Task: estimate the a dielectric-dependent hybrid + spin-orbit coupling result for BaTiO₃/Ba₀.₅Pb₀.₅TiO₃ grown on Ba₀.₅Pb₀.₅Sn₀.₂₅Ti₀.₇₅O₃(001).
Answer: valence band step from the second layer to the first layer -0.606 eV, calculated Eg(first layer) 3.18 eV and calculated Eg(second layer) 2.59 eV

Task: estimate the a dielectric-dependent hybrid + spin-orbit coupling result for β-AlIn₀.₂₅Ga₀.₇₅O₃/β-Al₁.₂₅In₀.₅Ga₀.₂₅O₃ grown on β-AlIn₀.₂₅Ga₀.₇₅O₃(001) (remark: this method failed a lab check: barrier for holes).
Answer: valence band step from the second layer to the first layer -0.019 eV

Q: What does a dielectric-dependent hybrid + spin-orbit coupling give for β-(Al0.25Ga0.75)2O3/β-Al0.75In0.5Ga0.75O3 grown on β-(Al0.25Ga0.75)2O3(010) (remark: this method failed a lab check: barrier for holes)?
A: The valence band step from the second layer to the first layer is -0.039 eV.

Task: estimate the a dielectric-dependent hybrid + spin-orbit coupling result for β-AlGaO₃/β-Al₀.₇₅In₀.₅Ga₀.₇₅O₃ grown on β-Ga₂O₃(001) (remark: this method failed a lab check: barrier for holes).
Answer: valence band step from the second layer to the first layer -0.241 eV

Task: estimate the a dielectric-dependent hybrid + spin-orbit coupling result for BiScO₃/BaGeO₃ grown on BiScO₃(001).
Answer: valence band step from the second layer to the first layer 0.757 eV, calculated Eg(first layer) 3.488 eV and calculated Eg(second layer) 1.899 eV

Task: estimate the HSE06 + spin-orbit coupling result for GaAsSb (Sb fraction 0.5625)/ZnCdSe (Zn fraction 0.375) grown on InP(110).
Answer: valence band step from the second layer to the first layer 1.318 eV, calculated Eg(first layer) 0.695 eV and calculated Eg(second layer) 1.631 eV

Task: estimate the a dielectric-dependent hybrid + spin-orbit coupling result for BaZr₀.₂₅Ti₀.₇₅O₃/Ba₀.₅Pb₀.₅SnO₃ grown on BaSnO₃(001).
Answer: valence band step from the second layer to the first layer 0.0807 eV, calculated Eg(first layer) 3.28 eV and calculated Eg(second layer) 2.96 eV

Q: What does a dielectric-dependent hybrid + spin-orbit coupling give for SrTiO₃/BaTiO₃ grown on KTaO₃(001)?
A: The valence band step from the second layer to the first layer is -0.010 eV, the calculated Eg(first layer) is 3.371 eV and the calculated Eg(second layer) is 3.197 eV.
Experiment gives the interface of SrTiO3 with BaTiO3 a valence band offset of 0 eV (in size).

Task: estimate the HSE06 + spin-orbit coupling result for In₀.₁₂₅Al₀.₁₂₅Ga₀.₇₅As₀.₃₇₅P₀.₆₂₅/Ge grown on GaAs(110).
Answer: valence band step from the second layer to the first layer -0.866 eV, calculated Eg(first layer) 1.810 eV and calculated Eg(second layer) 0.711 eV

Task: estimate the a dielectric-dependent hybrid + spin-orbit coupling result for SrHf₀.₅Sn₀.₅O₃/K₀.₅Ag₀.₅TaO₃ grown on K₀.₅Ag₀.₅TaO₃(001).
Answer: valence band step from the second layer to the first layer -0.825 eV, calculated Eg(first layer) 7.025 eV and calculated Eg(second layer) 3.584 eV

Q: What does a dielectric-dependent hybrid + spin-orbit coupling give for β-(Al₀.₃₇₅Ga₀.₆₂₅)₂O₃/β-Al₀.₅In₀.₂₅Ga₁.₂₅O₃ grown on β-Al₀.₅In₀.₂₅Ga₁.₂₅O₃(001) (remark: this method failed a lab check: barrier for holes)?
A: The valence band step from the second layer to the first layer is -0.088 eV.

Task: estimate the HSE06 + spin-orbit coupling result for InAlN (In fraction 0.125)/In₀.₁₂₅Al₀.₇₅Ga₀.₁₂₅N grown on In₀.₁₂₅Al₀.₇₅Ga₀.₁₂₅N(0001) (remark: this method failed a lab check: barrier for holes).
Answer: valence band step from the second layer to the first layer -0.102 eV

Task: estimate the a dielectric-dependent hybrid + spin-orbit coupling result for Ba₀.₅Ca₀.₅Hf₀.₂₅Sn₀.₇₅O₃/BaGeO₃ grown on KNbO₃(001).
Answer: valence band step from the second layer to the first layer -0.795 eV, calculated Eg(first layer) 5.24 eV and calculated Eg(second layer) 1.70 eV

Q: What does a dielectric-dependent hybrid + spin-orbit coupling give for β-(In₀.₂₅Ga₀.₇₅)₂O₃/β-Ga₂O₃ grown on β-In₀.₂₅Ga₁.₇₅O₃(010) (remark: this method failed a lab check: barrier for holes)?
A: The valence band step from the second layer to the first layer is 0.00959 eV.

Q: What does a dielectric-dependent hybrid + spin-orbit coupling give for LaAl₀.₂₅In₀.₇₅O₃/AgTaO₃ grown on LaAl₀.₂₅In₀.₇₅O₃(001)?
A: The valence band step from the second layer to the first layer is -0.562 eV, the calculated Eg(first layer) is 5.284 eV and the calculated Eg(second layer) is 3.164 eV.

Q: What does HSE06 + spin-orbit coupling give for AlAsSb (Sb fraction 0.1875)/AlGaAs (Al fraction 0.6875) grown on AlAs₀.₈₁₂₅Sb₀.₁₈₇₅(001)?
A: The valence band step from the second layer to the first layer is 0.051 eV, the calculated Eg(first layer) is 1.649 eV and the calculated Eg(second layer) is 1.807 eV.

Q: What does HSE06 + spin-orbit coupling give for InPSb (Sb fraction 0.125)/GaAsSb (Sb fraction 0.6875) grown on InP₀.₆₂₅Sb₀.₃₇₅(110)?
A: The valence band step from the second layer to the first layer is -0.619 eV and the calculated Eg(first layer) is 0.546 eV.

Q: What does HSE06 + spin-orbit coupling give for In₀.₄₃₇₅Al₀.₅₆₂₅As₀.₀₆₂₅P₀.₉₃₇₅/GaAs grown on GaAs(110)?
A: The valence band step from the second layer to the first layer is -0.742 eV, the calculated Eg(first layer) is 2.144 eV and the calculated Eg(second layer) is 1.304 eV.

Q: What does HSE06 + spin-orbit coupling give for CdSTe (Te fraction 0.25)/InAlAs (In fraction 0.5) grown on InP(110)?
A: The valence band step from the second layer to the first layer is -0.439 eV, the calculated Eg(first layer) is 1.38 eV and the calculated Eg(second layer) is 1.42 eV.

Q: What does a dielectric-dependent hybrid + spin-orbit coupling give for β-Ga₂O₃/β-(Al₀.₁₂₅Ga₀.₈₇₅)₂O₃ grown on β-Al₁.₂₅Ga₀.₇₅O₃(010) (remark: this method failed a lab check: barrier for holes)?
A: The valence band step from the second layer to the first layer is -0.020 eV.

Q: What does a dielectric-dependent hybrid + spin-orbit coupling give for β-Al0.5In0.25Ga1.25O3/β-(In0.125Ga0.875)2O3 grown on β-(In0.125Ga0.875)2O3(010) (remark: this method failed a lab check: barrier for holes)?
A: The valence band step from the second layer to the first layer is 0.107 eV.

Q: What does a dielectric-dependent hybrid + spin-orbit coupling give for β-Al0.75In0.5Ga0.75O3/β-AlIn0.5Ga0.5O3 on β-Ga2O3(−201) (remark: this method failed a lab check: barrier for holes)?
A: The valence band step from the second layer to the first layer is 0.067 eV.

Task: estimate the a dielectric-dependent hybrid + spin-orbit coupling result for LaGaO₃/KTaO₃ grown on KTaO₃(001).
Answer: valence band step from the second layer to the first layer 0.0592 eV, calculated Eg(first layer) 5.46 eV and calculated Eg(second layer) 3.77 eV

Task: estimate the HSE06 + spin-orbit coupling result for In₀.₂₅Al₀.₅Ga₀.₂₅N/AlN grown on GaN(0001) (remark: this method failed a lab check: barrier for holes).
Answer: valence band step from the second layer to the first layer 0.578 eV

Q: What does a dielectric-dependent hybrid + spin-orbit coupling give for LaScO₃/SrZr₀.₅Hf₀.₅O₃ grown on SrZrO₃(001)?
A: The valence band step from the second layer to the first layer is 0.542 eV, the calculated Eg(first layer) is 6.090 eV and the calculated Eg(second layer) is 6.172 eV.

Task: estimate the HSE06 + spin-orbit coupling result for CdTe/InSb grown on CdTe(110).
Answer: valence band step from the second layer to the first layer -0.709 eV, calculated Eg(first layer) 1.266 eV and calculated Eg(second layer) 0.076 eV
In the lab, the interface of InSb with CdTe shows a valence band offset of 0.87 eV (in size).

Task: estimate the a dielectric-dependent hybrid + spin-orbit coupling result for Ba₀.₅Sr₀.₅Zr₀.₂₅Hf₀.₇₅O₃/Ca₀.₅Pb₀.₅ZrO₃ grown on Ba₀.₅Sr₀.₅Zr₀.₂₅Hf₀.₇₅O₃(001).
Answer: valence band step from the second layer to the first layer -1.287 eV, calculated Eg(first layer) 5.857 eV and calculated Eg(second layer) 4.360 eV

Q: What does HSE06 + spin-orbit coupling give for Ge/In0.1875Al0.0625Ga0.75As on Ge(110)?
A: The valence band step from the second layer to the first layer is 0.513 eV, the calculated Eg(first layer) is 0.716 eV and the calculated Eg(second layer) is 1.14 eV.

Q: What does HSE06 + spin-orbit coupling give for In₀.₁₈₇₅Al₀.₈₁₂₅As₀.₂₅Sb₀.₇₅/AlGaSb (Al fraction 0.9375) grown on GaSb(110)?
A: The valence band step from the second layer to the first layer is -0.106 eV, the calculated Eg(first layer) is 1.466 eV and the calculated Eg(second layer) is 1.399 eV.

Task: estimate the HSE06 + spin-orbit coupling result for Al0.5625Ga0.4375N/Al0.75Ga0.25N on Al0.75Ga0.25N(0001) (remark: this method failed a lab check: barrier for holes).
Answer: valence band step from the second layer to the first layer 0.142 eV

Task: estimate the a dielectric-dependent hybrid + spin-orbit coupling result for BaGeO₃/KNbO₃ grown on KNbO₃(001).
Answer: valence band step from the second layer to the first layer 0.147 eV, calculated Eg(first layer) 1.700 eV and calculated Eg(second layer) 2.889 eV

Task: estimate the HSE06 + spin-orbit coupling result for Ge/GaAsSb (Sb fraction 0.125) grown on Ge(110).
Answer: valence band step from the second layer to the first layer 0.364 eV, calculated Eg(first layer) 0.716 eV and calculated Eg(second layer) 1.075 eV